We ran r2SCAN with HSE06 band edges on TaGe2 on ZnO(10-10) (remark: this method failed its lab check) and found that its n-SBH is -0.03 eV and its p-SBH is 2.53 eV. When tetragonal NiSi3P4(100) covered by cubic niobium(100) is calculated with r2SCAN+rVV10 with HSE06 band edges (remark: this method failed a lab check: a barrier's change between two metals on one substrate), the n-SBH is 0.422 eV and the p-SBH is 0.491 eV. We ran r2SCAN+rVV10 with HSE06 band edges on P63/mmc Ti2InN(0001) on I-42d AgAlS2(110) (remark: this method failed a lab check: a barrier's change between two metals on one substrate) and found that its n-SBH is 1.00 eV and its p-SBH is 2.20 eV. We ran r2SCAN+rVV10 with HSE06 band edges on orthorhombic lead zirconate (100) covered by hexagonal hafnium(0001) (remark: this method failed a lab check: a barrier's change between two metals on one substrate) and found that its n-SBH is 1.56 eV and its p-SBH is 1.97 eV. We ran r2SCAN+rVV10 with HSE06 band edges on the nickel(111)–magnesium orthosilicate (100) interface and found that its n-SBH is 3.76 eV. When a dihafnium silicide/silicon(001) Schottky junction, with segregated P is calculated with r2SCAN with HSE06 band edges (remark: this method failed its lab check), the n-SBH is 0.36 eV and the p-SBH is 0.76 eV. We ran r2SCAN+rVV10 with HSE06 band edges on Fm-3m Au(111) on P-3m1 CaI2(0001) (remark: this method failed a lab check: a barrier's change between two metals on one substrate) and found that its n-SBH is 1.87 eV and its p-SBH is 2.41 eV. We ran r2SCAN with HSE06 band edges on a copper/AlGaAs2(001) Schottky junction (remark: this method failed a lab check: a barrier's change between two contacts on one III–V crystal; this method failed a lab check: a barrier's change between two nitrides or other such compounds on Si or Ge) and found that its n-SBH is 0.916 eV and its p-SBH is 0.823 eV. We ran r2SCAN+rVV10 with HSE06 band edges on silicon carbide (110) (F-43m) covered by hexagonal niobium nitride (10-10) (remark: this method failed a lab check: a barrier's change between two metals on one substrate) and found that its n-SBH is 1.08 eV and its p-SBH is 1.15 eV. We ran r2SCAN+rVV10 with HSE06 band edges on P42/mnm TaO2(100) on P3121 AlAsO4(0001) (remark: this method failed a lab check: a barrier's change between two metals on one substrate) and found that its n-SBH is 0.379 eV and its p-SBH is 5.85 eV. When orthorhombic germanium selenide (100) covered by hexagonal tungsten carbide (10-10), coincidence cell 2 is calculated with r2SCAN+rVV10 with HSE06 band edges (remark: this method failed a lab check: a barrier's change between two metals on one substrate), the n-SBH is 0.935 eV and the p-SBH is 0.397 eV. When rhombohedral LaSb5O12(10-11) covered by monoclinic Ir4Si5(001) is calculated with r2SCAN+rVV10 with HSE06 band edges (remark: this method failed a lab check: a barrier's change between two metals on one substrate), the n-SBH is 0.908 eV and the p-SBH is 3.80 eV. When Au(111) on YF3(010) (β-YF3 structure) is calculated with r2SCAN+rVV10 with HSE06 band edges, the n-SBH is 4.51 eV. We ran r2SCAN+rVV10 with HSE06 band edges on cubic ScPdSb(110) covered by cubic YMg(110) (remark: this method failed a lab check: a barrier's change between two metals on one substrate) and found that its n-SBH is 0.347 eV and its p-SBH is 0.0528 eV. We ran r2SCAN+rVV10 with HSE06 band edges on tetragonal copper aluminum diselenide (101) covered by cubic cesium(110) (remark: this method failed a lab check: a barrier's change between two metals on one substrate) and found that its n-SBH is 0.52 eV and its p-SBH is 1.79 eV. We ran r2SCAN+rVV10 with HSE06 band edges on ML hafnium disulfide contacted by rhodium(110) (remark: the sheet didn't stay whole; this method failed a lab check: a barrier's change between two contacts, against spectra) and found that its n-SBH is 0.588 eV and its p-SBH is 1.465 eV. We ran r2SCAN+rVV10 with HSE06 band edges on Fm-3m TiC(100) on P-4m2 Ga2AsP(100) [zincblende (110)] (remark: this method failed a lab check: a barrier's change between two metals on one substrate) and found that its n-SBH is 0.453 eV and its p-SBH is 1.31 eV. We ran r2SCAN with hybrid band edges on amorphous Ga0.6Y0.4O1.29N0.14 on 4H-SiC (remark: a learned potential made the glass; this method failed a lab check: barrier for electrons) and found that its conduction band offset (CBO, Ga0.6Y0.4O1.29N0.14 relative to 4H-SiC) is -0.138 eV. We ran r2SCAN+rVV10 with HSE06 band edges on hexagonal molybdenum disulfide (0001) covered by cubic ScPt3(111) (remark: this method failed a lab check: a barrier's change between two metals on one substrate) and found that its n-SBH is 0.56 eV and its p-SBH is 0.89 eV. When P6/mmm LaGa2(0001) on Pnma BaCu2Se2(101) is calculated with r2SCAN+rVV10 with HSE06 band edges (remark: this method failed a lab check: a barrier's change between two metals on one substrate), the n-SBH is 0.53 eV and the p-SBH is 1.16 eV. When ML tin diselenide contacted by aluminum(111) is calculated with r2SCAN+rVV10 with HSE06 band edges (remark: the sheet didn't stay whole; this method failed a lab check: a barrier's change between two contacts, against spectra), the n-SBH is 0.56 eV and the p-SBH is 0.875 eV. We ran r2SCAN+rVV10 with HSE06 band edges on ML α-In2Se3 (octahedral indium down) contacted by hafnium ditelluride (remark: this method failed a lab check: a barrier's change between two contacts, against spectra) and found that its n-SBH is -0.133 eV and its p-SBH is 1.671 eV. When Ru2Si on GaSb(110) is calculated with r2SCAN with HSE06 band edges (remark: this method failed a lab check: a barrier's change between two contacts on one III–V crystal; this method failed a lab check: a barrier's change between two nitrides or other such compounds on Si or Ge), the n-SBH is 0.23 eV and the p-SBH is 0.31 eV. We ran r2SCAN with HSE06 band edges on a VIr3/aluminum nitride (0001) Schottky junction (remark: this method failed its lab check) and found that its n-SBH is 3.51 eV and its p-SBH is 2.10 eV. We ran r2SCAN with HSE06 band edges on a NbNi3/diamond(110) Schottky junction (remark: this method failed its lab check) and found that its n-SBH is 4.20 eV and its p-SBH is 1.10 eV. We ran r2SCAN with HSE06 band edges on a trivanadium silicide/aluminum nitride (10-10) Schottky junction (remark: this method failed its lab check) and found that its n-SBH is 2.33 eV and its p-SBH is 3.28 eV. When a zirconium monohydride/3C-SiC(001) Schottky junction is calculated with r2SCAN with HSE06 band edges (remark: this method failed its lab check), the n-SBH is 0.32 eV and the p-SBH is 1.90 eV. As measured, Ag on CdSe has a Schottky barrier for electrons of 0.43 eV (300 K). We ran r2SCAN+rVV10 with HSE06 band edges on Fm-3m Ag(111) on P63mc CdSe(0001)A (remark: this method failed a lab check: a barrier's change between two metals on one substrate) and found that its n-SBH is 0.13 eV and its p-SBH is 1.33 eV. When rhombohedral boron suboxide (10-11) covered by hexagonal Ti2AlN(0001) is calculated with r2SCAN+rVV10 with HSE06 band edges (remark: this method failed a lab check: a barrier's change between two metals on one substrate), the n-SBH is 0.21 eV and the p-SBH is 2.60 eV. When a zirconium/cadmium sulfide (10-10) Schottky junction is calculated with r2SCAN with HSE06 band edges (remark: this method failed a lab check: a barrier's change between two contacts on one III–V crystal; this method failed a lab check: a barrier's change between two nitrides or other such compounds on Si or Ge), the n-SBH is 0.0521 eV and the p-SBH is 2.11 eV. When a-Si0.6Hf0.4O1.22N0.52 on 4H-SiC is calculated with r2SCAN with hybrid band edges (remark: a learned potential made the glass; this method failed a lab check: barrier for electrons), the conduction band offset (CBO, Si0.6Hf0.4O1.22N0.52 relative to 4H-SiC) is 1.306 eV. When cubic sodium chloride (100) covered by cubic NdCd(110), coincidence cell 2 is calculated with r2SCAN+rVV10 with HSE06 band edges (remark: this method failed a lab check: a barrier's change between two metals on one substrate; 4f levels left out), the n-SBH is 1.48 eV and the p-SBH is 5.21 eV.